When Ta2V2WCr (P4mm) is calculated with MS1, the volume is 15 Å³ per atom.
When monoclinic Na$_3$LaU$_2$Te$_6$ (C2/m, No. 12) is calculated with r2SCAN+rVV10, the field gradient Vzz (La) is 1.48 ×10²¹ V/m², the field gradient's asymmetry (La) is 0.08, the quadrupole coupling size (La) is 7.36 MHz and the highest NQR line (La) is 1.58 MHz.
We ran PBEsol on a (010)-oriented surface of monoclinic NbWPd$_2$Si$_2$ (P2$_1$/m, No. 11) (film 3.7 angstroms in thickness) and found that its surface energy is 2.3 J/m².
We ran r2SCAN on rhombohedral TaW$_2$Fe$_9$ (R$\bar{3}$m, No. 166) and found that its states at the Fermi level per eV per atom of its element (Ta 5d) is 1.09, its states at the Fermi level per eV per atom of its element (W 5d) is 0.93 and its states at the Fermi level per eV per atom of its element (Fe 3d) is 0.67.
When conduction electrons in orthorhombic NaAlP$_2$S$_6$ (Fdd2, No. 43) is calculated with r2SCAN with spin–orbit coupling, the Seebeck coefficient at 300 K (doping 1e+18 per cm³) is -534 μV/K, the Seebeck coefficient at 300 K (doping 1e+19 per cm³) is -336 μV/K, the Seebeck coefficient at 300 K (doping 1e+20 per cm³) is -151 μV/K and the Seebeck coefficient at 300 K (doping 1e+21 per cm³) is -35 μV/K.
When tetragonal Hf$_2$AuSi$_2$ (P4/mbm, No. 127) is calculated with r2SCAN, the states at the Fermi level is 0.38 per eV per atom.
When the point defect Ni$_{\mathrm{In}}$ in orthorhombic InAlN$_2$ (Pmc2$_1$, No. 26) is calculated with the study of a defect (r2SCAN, against HSE06's band edges), the defect's formation energy in mid-gap, under the growth that favours it is 2.67 eV.
When monoclinic YFeOSe$_2$ (C2/m, No. 12) is calculated with PBEsol+SOC, the calculated band gap is 0.0 eV.
When orthorhombic MgCuAl (Amm2, No. 38) is calculated with r2SCAN, the mean Bader charge (Mg) is 1.57 e, the mean Bader charge (Cu) is -1.61 e and the mean Bader charge (Al) is 0.04 e.
When a film of hexagonal Sr (0001) on hexagonal perovskite Ba$_5$Nb$_4$O$_{15}$ (0001) is calculated with r2SCAN+rVV10 (remark: this method failed a lab check: work of separation), the work of separation is 1.50 J/m².
We ran r2SCAN on monoclinic MnPt$_5$ (C2/m, No. 12) and found that its elastic constant (C11) is 348 GPa, its elastic constant (C12) is 195 GPa, its elastic constant (C13) is 174 GPa, its elastic constant (C22) is 324 GPa, its elastic constant (C23) is 175 GPa and its elastic constant (C33) is 377 GPa.
When Ca2Pd2Al2SiGe (Pm) (1 + 1 superlattice) is calculated with r2SCAN, the energy of formation is -0.6 eV per atom.